{"formula": "W2MoGe2Si4", "sg": "C2/m", "xc": "PET-OMat-S (machine-learned potential)", "unit cell volume [Å³]": 255.6, "number of atoms in the cell": 18}
{"formula": "Ca2Ga2Si", "sg": "C2/m", "xc": "DFT-r2SCAN", "unit cell volume (Z = 4) [Å³]": 464.2}
{"formula": "SiC", "sg": "P63/mmc", "xc": "DFT (LDA)", "unit cell volume (4 atoms) [Å³]": 32.44, "volume per atom [Å³]": 8.110}
{"formula": "Ac2MnNpO8", "sg": "P-1", "xc": "DFT-r2SCAN", "unit cell volume (12 atoms) [Å³]": 184.1}
{"formula": "Hf2N2S", "sg": "P-3m1", "xc": "SevenNet-l3i5 (machine-learned potential)", "unit cell volume (5 atoms) [Å³]": 71.84}
{"formula": "TiCoNiAl", "sg": "P42/mmc", "xc": "EAM (force field)", "unit cell volume (8 atoms) [Å³]": 111.1, "volume per atom [Å³]": 13.89}
{"formula": "Nb2V2CN3", "sg": "P3m1", "xc": "r2SCAN+SOC", "unit cell volume (Z = 1) [Å³]": 79.05, "volume per atom [Å³]": 9.881}
{"formula": "V4C2N", "sg": "P4122", "xc": "DFT-r2SCAN", "unit cell volume (Z = 4) [Å³]": 275.8}
{"formula": "YScRh2", "sg": "P4/mmm", "xc": "DFT-r2SCAN", "unit cell volume [Å³]": 73.00, "number of formula units Z": 1}
{"formula": "Mg6BSi2", "sg": "P-62m", "xc": "DFT-PBE", "unit cell volume [Å³]": 160.4, "number of atoms in the cell": 9}
{"formula": "In15Mo8SbO48", "sg": "Cmm2", "xc": "r2SCANh", "unit cell volume (144 atoms) [Å³]": 1748}
{"formula": "ordered Sr0.5Ca0.5F", "sg": "R-3m", "xc": "PET-MAD-S 1.6 (machine-learned potential)", "unit cell volume (hexagonal axes) [Å³]": 276.2, "number of atoms in the cell": 12}
{"formula": "OsBi6O12", "sg": "R-3", "xc": "optPBE-vdW", "unit cell volume (hexagonal axes) [Å³]": 885.4, "number of formula units Z": 3}
{"formula": "Mg2PbHg3Se3Te3", "sg": "Cm", "xc": "PET-MAD-S 1.6 (machine-learned potential)", "unit cell volume (24 atoms) [Å³]": 782.7, "volume per atom [Å³]": 32.61}
{"formula": "RhPt2Al4", "sg": "R-3m", "xc": "DFT-r2SCAN", "unit cell volume (hexagonal axes) [Å³]": 316.7, "number of formula units Z": 3, "volume per atom [Å³]": 15.08}
{"formula": "TiTaO4", "sg": "Cmmm", "xc": "DFT (LDA)", "unit cell volume (12 atoms) [Å³]": 129.5}
{"formula": "CsCd4As3", "sg": "P4/mmm", "xc": "revPBE", "unit cell volume (8 atoms) [Å³]": 233.0}
{"formula": "1T-TaTe2", "sg": "P-3m1", "xc": "BEEF-vdW", "unit cell volume [Å³]": 86.03, "number of formula units Z": 1}
{"formula": "PdAuAl2", "sg": "Fm-3m", "xc": "DFT-PBEsol", "unit cell volume (Z = 4) [Å³]": 238.4}
{"formula": "Ti6Al2O", "sg": "P-3m1", "xc": "r2SCAN+D3(BJ)", "unit cell volume [Å³]": 132.5, "number of formula units Z": 1}
{"formula": "AgSO3", "sg": "C2/m", "xc": "rev-vdW-DF2", "unit cell volume [Å³]": 315.6, "number of formula units Z": 4}
{"formula": "YPt2Ga2", "sg": "I4/mmm", "xc": "DFT-PBE", "unit cell volume [Å³]": 184.9, "number of atoms in the cell": 10}
{"formula": "InTaSe4", "sg": "P2/c", "xc": "DFT-r2SCAN", "unit cell volume (Z = 2) [Å³]": 299.5}
{"formula": "C12H12N2S2", "sg": "P21/c", "xc": "r2SCAN+rVV10", "unit cell volume [Å³]": 548.8, "number of formula units Z": 2}